DFT results

1. orthorhombic CaAg₂Ga₆ (Immm, orthorhombic): DFT (r2SCAN) density of states at the Fermi level 0.37 per eV per atom
2. Ca5Pd4Au (P4/mmm): DFT (r2SCAN) density of states at the Fermi level 0.35 per eV per atom
3. CaPd5In2 (Immm): DFT (r2SCAN) density of states at the Fermi level 0.34 per eV per atom
4. monoclinic Ce₂AgBr₈ (C2/m, monoclinic): r2SCAN+rVV10 density of states at the Fermi level 0.91 per eV per atom